Simulation summary

According to G0W0@r2SCAN (with r2SCAN's spin-orbit coupling added), AgGaTeSe [Cc] has a calculated excess of the least direct gap over the band gap by G0W0 with spin-orbit coupling of 0.00 eV.